At the HSE06 + spin-orbit coupling level, electron carriers in 2H delafossite silver aluminate shows a Seebeck coefficient S at T = 900 K and doping concentration 1e+18 cm⁻³ of -587 μV/K, a Seebeck coefficient S at T = 900 K and doping concentration 1e+19 cm⁻³ of -390 μV/K and a Seebeck coefficient S at T = 900 K and doping concentration 1e+20 cm⁻³ of -202 μV/K.